r2SCAN+rVV10 with HSE06 band edges run on hexagonal NdGa2(10-12)/rhombohedral AlF3(11-20) interface (remark: this method failed a lab check: a barrier's change between two metals on one substrate; 4f levels left out) finished: n-type Schottky barrier = 2.56 eV, p-type Schottky barrier = 8.18 eV
r2SCAN run on tetragonal Ga10AuLa2 (I4/mmm, tetragonal) finished: average Bader volume per La atom = 23.4 Å³, average Bader volume per Au atom = 23.1 Å³, average Bader volume per Ga atom = 19.0 Å³
r2SCAN+rVV10 run on KLi2LaI6 (R3) finished: main component Vzz of the EFG tensor at K = 0.69 ×10²¹ V/m², η of the EFG at K = 0.00, abs(CQ) for K = 1.01 MHz, highest ν_NQR(K) = 0.504 MHz, main component Vzz of the EFG tensor at La = 2.24 ×10²¹ V/m², η of the EFG at La = 0.00
r2SCAN run on hexagonal Al3AuLa2 (P63/mmc, hexagonal) finished: average Bader volume per La atom = 23.1 Å³, average Bader volume per Au atom = 30.6 Å³, average Bader volume per Al atom = 18.2 Å³
LDA (VWN) run on Co2AuSn (P4/mmm) finished: average DOS within approximately ±0.2 eV of the Fermi level = 0.914 states/eV per atom, average Fermi velocity = 1.887 10⁵ m/s, near-EF spin polarization = -65.63 %, largest on-site spin moment = 0.616 μB
r2SCAN with HSE06 band edges run on SrSnS3 (Pnma), interstitial Sn (remark: further charges may be stable) finished: number of unpaired electrons in the +4 charge state = 0.00, number of unpaired electrons in the +3 charge state = 1, number of unpaired electrons in the +2 charge state = 0.00, number of unpaired electrons in the +1 charge state = 1, number of unpaired electrons in the 0 charge state = 0.00
r2SCAN+rVV10 run on hexagonal Mg4BAsSe4 (P63mc, hexagonal) finished: formation energy from the elements = -1.00 eV/atom
r2SCAN+U run on triclinic CrCdO3 (P-1, triclinic) finished: effective density of states in the valence band at 300 K = 4.7e+19 cm⁻³, splitting between the top valence band and the next same-spin band = 0.46 eV, energy spacing ΔE between the α- and β-spin valence-band tops = 1.31 eV